Computed values

According to r²SCAN, Ta$_{4}$Nb$_{5}$ (space group P-3m1, #164) has a cell volume V of 162.1 Å³ and a number of formula units Z of 1. According to r2SCAN+rVV10, K$_{2}$CaEuSb$_{2}$ (space group P-4m2, #115) has a cell volume V of 238.5 Å³ and a number of formula units Z of 1. According to r2SCAN+U, Cu$_{6}$PtO$_{8}$ (space group Immm, #71) has a cell volume V of 345.3 Å³ and a number of formula units Z of 2. According to PET-OMAD-S (machine-learned potential), GaAlBi$_{2}$ (space group P-4m2, #115) has a cell volume V of 127.6 Å³ and a number of formula units Z of 1. At the MACE-MPA-0 (machine-learned potential) level, FeNiB2 (space group Imma) shows a cell volume V (16 atoms) of 125.6 Å³. At the PBE level, Mn$_{3}$Fe$_{3}$O$_{8}$ (space group R-3m, #166) (remark: not the ground state) shows a cell volume V (hexagonal axes, 42 atoms) of 464.1 Å³ and a volume per atom of 11.05 Å³. According to r2SCAN+rVV10, AgAl$_{3}$As$_{2}$Te$_{2}$ (space group P-4m2, #115) has a cell volume V (8 atoms) of 210.2 Å³. At the r²SCAN level, Mo$_{3}$P (space group Pm-3n, #223) shows a cell volume V of 114.2 Å³ and a number of formula units Z of 2. At the r2SCAN+D3(BJ)-ATM level, ordered La$_{2}$Ti$_{2}$Si$_{0.5}$Ge$_{0.5}$O$_{9}$ (space group Cm, #8) shows a cell volume V (56 atoms) of 702.7 Å³. At the Vashishta (force field) level, SiO2 (space group P212121) shows a cell volume V (Z = 8) of 325.1 Å³ and a volume per atom of 13.55 Å³. At the r²SCAN level, Co3Ni3Ge2Si2 (space group Cm) shows a cell volume V (Z = 2) of 242.2 Å³ and a volume per atom of 12.11 Å³. At the r2SCAN+rVV10 level, Cs2Te2S (space group Cc) shows a cell volume V of 806.0 Å³ and a number of formula units Z of 4. According to r2SCAN+rVV10, LiBaLuSe$_{3}$ (space group Cmcm, #63) has a cell volume V of 608.2 Å³ and a number of formula units Z of 4. According to LDA, marcasite FeS$_{2}$ (space group Pnnm, #58) has a cell volume V of 76.35 Å³ and a number of formula units Z of 2. At the PBEsol level, Ta$_{4}$V$_{3}$W (space group P4/mmm, #123) shows a cell volume V (Z = 1) of 125.5 Å³. At the r²SCAN level, DyCa2Si3 (space group Cmcm) shows a cell volume V (Z = 4) of 548.2 Å³.